Calculated properties

Within DFT (r2SCAN), Mg₅Pd₄Al (P4/mmm, No. 123) is found to have a nearest neighbours (Mg–Pd) of 2.69 Å and a nearest neighbours (Mg–Al) of 2.90 Å.
ilmenite-type MnSnO₃ was studied in DFT (r2SCAN), where its free path beyond which half of the heat is carried at 300 K by the Boltzmann equation in r2SCAN equals 53.0 nm and its share of the heat-carrying phonons' scattering that is by four-phonon collisions at 300 K by the Boltzmann equation in r2SCAN equals 7.6 %.
Within HSE12s+SOC, RhP (Cmcm, No. 63) is found to have a density of states within about 0.2 eV of the Fermi level of 0.386 states/eV per atom and a mean Fermi velocity of 4.417 10⁵ m/s.
RbCuCl₂F (I4/mcm, No. 140) was studied in DFT (r2SCAN), where its mean electron mass equals 2.60 m_e.